crystal & space group & functional & remark & result \\
\hline
Fe$_2$VBr$_6$ & P2/m & r²SCAN+rVV10 & the magnetic order is undecided & total magnetic moment 11.00 μB/formula unit \\
CsK$_2$Sc$_9$Te$_{12}$ & P$\bar{3}$m1 & r²SCAN+rVV10 & - & net moment 0.00 μB/formula unit \\
FeCoPt6 & Fm-3m & PBEsol & another spin order may be lower & net moment per formula unit 6.94 μB \\
MnGaTe2I & P2/m & PBEsol & doubtful: it relaxed to a cell whose proportions differ from the given one's by over 8% & magnetic moment per formula unit 0.00 μB \\
Ta2Ni2Ru & I4/mmm & r²SCAN & - & total spin moment 0.00 μB per formula unit \\
Ta5N3 & Pca21 & r²SCAN & - & net moment m per formula unit 0.00 μB \\
Hf2Ti3S2 & P63/mmc & r²SCAN & - & magnetic moment 0.00 μB per formula unit \\
CdCuO$_2$ & P3m1 & PBEsol & another spin order may be lower & total spin moment 0.66 μB per formula unit \\